{"compound": "Tl2VBr6", "space_group": "C2/m", "method": "r2SCAN+U+rVV10", "electron density of states mass [m_e]": 0.92, "effective density of conduction states at 300 K [per cm³]": 2.2e+19, "distance to the next conduction band of its spin [eV]": 0.08, "distance to the conduction bottom of the other spin [eV]": 1.00, "hole mass [m_e]": 4.5, "hole density of states mass [m_e]": 5.1}
{"compound": "ZrSiO₄", "space_group": "I4₁/amd, no. 141", "system": "gap: HSE06, wavelength: 589, thickness: 500", "method": "r2SCAN with independent particles and HSE06's gap", "spread of the onset of absorption between polarisations [eV]": 0.01, "absorption coefficient at 589 nm [per μm]": 0.00, "limiting solar efficiency of a film 500 nm thick [%]": 0.0, "electronic permittivity by independent particles": 3.56, "Abbe number": 52.2, "lab value": "electronic permittivity 3.84 (zircon, above 10^12 Hz)"}
{"compound": "MgHg3S4", "space_group": "P-43m", "system": "Li on Hg's site, in the growth that favours it most", "method": "r2SCAN+rVV10 with HSE06 band edges", "formation energy with Fermi level in mid gap [eV]": 0.37}
{"compound": "LaInS₂", "space_group": "R-3m, no. 166", "method": "HSE", "lowest optical phonon at the zone centre (negative if imaginary) [cm⁻¹]": 39.39}
{"compound": "Ti₂RhNi", "space_group": "P4/mmm, no. 123", "method": "MS-PBEl", "formation energy [eV/atom]": -0.60}
{"compound": "Li₂Ca₃LaNi₂N₄", "space_group": "P-4, no. 81", "method": "r²SCAN", "formation energy [eV/atom]": -0.80}
{"compound": "LaCuO₃", "space_group": "Ama2, no. 40", "method": "r²SCAN", "remark": "signs depend on the cell's orientation", "electrons' part of the Pockels coefficient (r51) [pm/V]": 7.35, "electrons' part of the Pockels coefficient (r33) [pm/V]": 6.69, "electrons' part of the Pockels coefficient (r13) [pm/V]": 4.40, "electrons' part of the Pockels coefficient (r42) [pm/V]": 1.47, "electrons' part of the Pockels coefficient (r23) [pm/V]": 1.18}
{"compound": "Bi₁₂O₁₆(AsO₄)", "space_group": "I23, no. 197", "method": "r²SCAN", "mean Bader basin volume (Bi) [Å³]": 20.5, "mean Bader basin volume (As) [Å³]": 7.6, "mean Bader basin volume (O) [Å³]": 14.4}
{"compound": "rock-salt InAs", "space_group": "Fm-3m", "system": "on the lattice of InP", "method": "HSE", "bulk modulus [GPa]": 117, "lab value": "InAs (rock-salt, Fm-3m): bulk modulus 40.6 GPa (high-pressure phase, extrapolated to zero pressure, EDXD)"}
{"compound": "KLiSn₂Te₃", "space_group": "Pmn2₁, no. 31", "method": "r2SCANh", "net magnetic moment [μB/atom]": 0.00}
{"compound": "stannite-type Ag₂ZnSnS₄", "system": "Al-for-Sn substitution (Al_Sn), at the chemical potential limit most favorable to the defect", "method": "r2SCAN with HSE06 band edges", "formation energy with Fermi level at valence band top (charge 0) [eV]": 1.05, "formation energy with Fermi level at valence band top (charge -1) [eV]": 1.15}
{"compound": "CuMg₂Nb₂O₈", "space_group": "C2/c, no. 15", "method": "r²SCAN", "formation energy [eV/atom]": -2.59}
{"compound": "CaMgAu₂", "space_group": "R-3m, no. 166", "method": "r²SCAN", "absorption of a small sphere in water (400 to 700 nm) [μm²/μm³]": 32, "absorption of a small sphere in water (700 to 1350 nm) [μm²/μm³]": 5.4}
{"compound": "P41212 SiO2(001) on Fm-3m MgSe(100)", "method": "r2SCAN+rVV10", "shortest distance across [Å]": 1.88}
{"compound": "Hf3Fe2Rh", "space_group": "P4/mmm", "method": "r²SCAN", "unscreened plasma energy of free electrons [eV]": 4.39, "lowest plasmon [eV]": 15.90, "sunlight absorbed by an opaque piece [%]": 46, "daylight through a 10 nm film [%]": 25, "width of hyperbolic range [eV]": 0.00, "mean interband ε2 from 800 to 2500 nm": 27}
{"compound": "LaPt₄GaAl₂", "space_group": "R-3m, no. 166", "method": "r²SCAN", "plasma frequency [eV]": 4.70, "rms Fermi velocity [×10⁵ m/s]": 7.90, "resistivity times mean free path [×10⁻¹⁶ Ω m²]": 18.7, "lowest plasma frequency [eV]": 2.68, "highest plasma frequency [eV]": 5.43, "resistivity times mean free path along best axis [×10⁻¹⁶ Ω m²]": 14.1}